Computed values

Mg2MnAu8 [C2/m, monoclinic] by r²SCAN => magnetic moment at the Mn site 4.33 Bohr magnetons
MgHfAu2 [P4/mmm, tetragonal] by r²SCAN => magnetic moment at the Hf site 0.34 Bohr magnetons